First-principles data

When Cs2I3K7O3 [Cmmm] is calculated with r²SCAN+rVV10, the ρ is 3.39 g/cm³ and the cohesive energy Ec is 2.81 eV/atom.